tantalum diantimonide (10-1) (C2/m) on top of nickel(110) (Fm-3m) was studied in r2SCAN+rVV10, where its W_sep equals 2.54 J/m2, its shortest film–substrate distance equals 2.40 Å and its ΔΦ (TaSb2 relative to Ni) equals 0.581 eV.
W(110) on Sn-ended Zr2SnC(0001) (211 MAX structure) was studied in r2SCAN+rVV10, where its W_sep equals 3.62 J/m2, its work of adhesion W_ad (at most 2γ_metal) equals 3.62 J/m2, its equilibrium wetting angle θ_eq equals 94 deg and its interface spacing equals 2.34 Å.
beryllium diphosphide (11-1) (C2/c) on top of hafnium disulfide (0001) (P-3m1) was studied in r2SCAN+rVV10, where its W_sep equals 0.301 J/m2, its shortest film–substrate distance equals 2.24 Å and its interfacial dipole shift equals -0.435 eV.
Within r2SCAN+rVV10, BaCu4S3(010) (Cmcm) on top of gallium antimonide (110) (F-43m) is found to have a W_sep of 0.40 J/m2, a shortest film–substrate distance of 3.58 Å and an interfacial dipole shift of -1.31 eV.